RhLaMgSi2 (F222, No. 22) | rev-vdW-DF2 | conventional cell volume: 374.5 Å³ | number of atoms in the cell: 20